First-principles data

YVO4 (space group I41/amd); DFT (PBEsol); mean linear expansion coefficient α at 300 K 3.816 ×10⁻⁶ K⁻¹; Grüneisen parameter at 300 K 0.664; isobaric heat capacity at 300 K 111.72 J/(mol K); entropy S at T = 298.15 K 115.50 J/(mol K); vs observed: linear thermal expansion coefficient 7.3 10⁻⁶/K, heat capacity 115 J/(mol K) (zircon, 298 K)